DFT results

Mn2Fe5Pt in Imm2
functional: MACE-MPA-0 (machine-learned potential)
remark: not the ground state
unit cell volume: 190.3 Å³
number of atoms in the cell: 16